orthorhombic TiSnPb$_2$O$_6$ [#25] | DFT (r2SCAN) | volume of the unit cell 132.4 Å³ | number of atoms in the cell 10